Q: What does r²SCAN+U give for CoAlIrO6 [P-31c]?
A: The O 2p orbital occupancy per atom is 4.9 and the mean energy of the filled oxygen 2p states measured from the Fermi level is -3.61 eV.

Task: estimate the r²SCAN+U+rVV10 result for Ag3WCl8 [C222].
Answer: Bader volume averaged over Ag sites 20.6 Å3, Bader volume averaged over W sites 11.8 Å3 and Bader volume averaged over Cl sites 28.5 Å3

Task: estimate the DFT-r2SCAN result for CaZn2In2 [I4/mmm].
Answer: rigidity modulus 28.0 GPa, Young's modulus (Y) 72.0 GPa, ν 0.29, ρ 5.97 g cm⁻³, hydrostatic bulk modulus 55.5 GPa and elastic anisotropy (universal index) 0.25

Q: What does DFT-r2SCAN give for MgHgTe2 [Pmn21]?
A: The na is 2.887, the refractive index nb (E ∥ b) is 2.750 and the n (E ∥ c) is 2.759.

Task: estimate the DFT-r2SCAN result for Y3Ga2Si2 [C2/m].
Answer: ωp 3.23 eV, RMS Fermi velocity 4.32 ×10⁵ m/s, ρ·λ 21.8 ×10⁻¹⁶ Ω m², ωp,min 2.32 eV, ωp,max 3.83 eV and product of resistivity and electron mean free path along the most favourable axis 15.8 ×10⁻¹⁶ Ω m²

Q: What does DFT-r2SCAN give for CaCuSi [P-6m2]?
A: The unscreened Drude ħω_p is 5.33 eV, the minimum unscreened plasma energy over polarizations is 3.83 eV, the lowest plasmon frequency is 3.26 eV, the interband absorption edge is 0.61 eV, the transparency bandwidth above the plasmon resonance is 0.00 eV and the −Re(ε)/Im(ε) at a wavelength of 633 nm is 0.49.

Task: estimate the DFT-r2SCAN result for ordered Mg0.25Zn0.75Se [Pmm2].
Answer: calculated bandgap energy 2.1 eV

Task: estimate the r²SCAN with HSE06 band edges result for interstitial H in SiB3 [Imma] (remark: further charges may be stable).
Answer: E_ZPL (hole capture, initial charge -1) 1.66 eV, lattice relaxation energy for hole capture by the -1 charge state 0.06 eV, emission peak energy for radiative hole capture in charge state -1 1.60 eV and emission FWHM at room temperature for hole capture in charge state -1 0.14 eV